Calculated properties

Formula  Space group  Case  Theory  Result
Mg2PN3  No. 36  Mg 2p3/2 level  HSE06  BE relative to the VBM 48.23 eV
Pd3Pt3In2  Pmmm  -  r²SCAN  average Pd Bader charge -0.17 e; average Pt Bader charge -0.50 e; average In Bader charge 1.01 e